First-principles data

Calculations on rutile-type RuO2 with SevenNet-l3i5 (machine-learned potential) yield a cell volume V (Z = 2) of 64.81 Å³.

With PET-OMAD-S (machine-learned potential), we obtain for GaB3As3P [P3m1, trigonal] a volume of the unit cell of 119.7 Å³, a number of atoms in the cell of 8 and a volume per atom of 14.97 Å³.

Calculations on AcSbSe3 [P21/c] with r2SCANh yield a unit cell volume (Z = 4) of 604.8 Å³.

With r2SCAN+rVV10, we obtain for Ba2TeI2 [R-3m, rhombohedral] a unit cell volume (hexagonal axes) of 716.2 Å³ and a number of formula units Z of 3.

Calculations on LiNb3O8 [P21/c, monoclinic] with GGA-PBE yield a unit-cell volume of 568.8 Å³ and a number of atoms in the cell of 48.

Calculations on Li2Mg2O3 [R-3m, rhombohedral] with r2SCAN meta-GGA yield a unit cell volume (hexagonal axes, 21 atoms) of 181.7 Å³.

Calculations on Sr2LaFeO6 [R-3, rhombohedral] with GGA-PBE yield a unit cell volume (hexagonal axes) of 427.5 Å³, a number of atoms in the cell of 30 and a volume per atom of 14.25 Å³.

With AM05, we obtain for CsKSb2O4 [C2] (remark: doubtful: it relaxed to a cell whose proportions differ from the given one's by over 8%) a cell volume (16 atoms) of 368.9 Å³.